Calculated properties

| formula | symmetry | theory | result |
|---|---|---|---|
| InSbS2 | P4/mmm | r2SCAN meta-GGA | volume of the unit cell 92.90 Å³; number of formula units Z 1 |
| Pm2O2(CO3) | Cmcm | r2SCAN meta-GGA | volume of the unit cell 424.6 Å³; number of atoms in the cell 32 |
| chalcopyrite AlGaP₂ | - | BLYP | volume of the unit cell 347.5 Å³; number of formula units Z 4; volume per atom 21.72 Å³ |
| orthorhombic CsB₂F₇ | P2₁2₁2 | DFT (PBE) | volume of the unit cell (Z = 2) 369.2 Å³ |
| N-phase sodium metaniobate | - | r2SCAN meta-GGA | volume of the unit cell (hexagonal axes, 30 atoms) 359.1 Å³ |
| monoclinic NbSe₅ | C2/m | rev-vdW-DF2 | volume of the unit cell (24 atoms) 540.2 Å³; volume per atom 22.51 Å³ |
| TiS | P-6m2 | DFT (PBEsol) | volume of the unit cell 28.60 Å³; number of formula units Z 1 |
| trigonal Sn₂Zr₂S₅Se₃ | P3m1 | rev-vdW-DF2 | volume of the unit cell 286.5 Å³; number of formula units Z 1; volume per atom 23.87 Å³ |
| Ti₂LiO₄ spinel | - | DFT-LDA | volume of the unit cell 563.9 Å³; number of atoms in the cell 56; volume per atom 10.07 Å³ |
| tetragonal BiMgBaCl | P4/nmm | r2SCAN+rVV10 | volume of the unit cell 248.3 Å³; number of atoms in the cell 8 |
| tetragonal Si₅C | I4̄m2 | r2SCAN meta-GGA | volume of the unit cell 197.8 Å³; number of atoms in the cell 12; volume per atom 16.48 Å³ |
| orthorhombic InCuAuPd | Pmmm | DFT (PBEsol) | volume of the unit cell (4 atoms) 62.69 Å³ |